Simulation summary

Q: What does PET-MAD-S 1.6 (machine-learned potential) give for ordered YP0.75Sb0.25 (space group Cmmm, No. 65)?
A: The formation energy is -1.73 eV atom⁻¹.

Q: What does HSE give for the XPS Ta 4f7/2 signal of TaLiO3 (space group Pnma, No. 62)?
A: The VBM-referenced binding energy (BE) is 23.10 eV.